First-principles data

formula & symmetry & method & result \\
\hline
trigonal SnZn$_3$S$_2$F$_6$ & P-3m1 & hybrid DFT (HSE06) & calculated least direct gap 4.70 eV; calculated band gap with spin-orbit coupling 4.54 eV; calculated least direct gap with spin-orbit coupling 4.70 eV \\
trigonal RhLiCs$_2$Cl$_6$ & P-3m1 & hybrid DFT (HSE06) & calculated least direct gap 3.46 eV; calculated band gap with spin-orbit coupling 3.41 eV \\
triclinic C$_8$H$_{11}$Cl$_2$CuN$_2$ & P-1 & r2SCAN+rVV10 & calculated least direct gap 2.19 eV \\
CaPb2TeO6 & P21/c & DFT (r2SCAN) & calculated least direct gap 3.63 eV; calculated band gap with spin-orbit coupling 3.25 eV \\